| Formula | Space group | Functional | Unit cell volume [Å³] | Number of formula units Z |
|---|---|---|---|---|
| CsLuS2 | P63/mmc | PBE | 225.3 | 2 |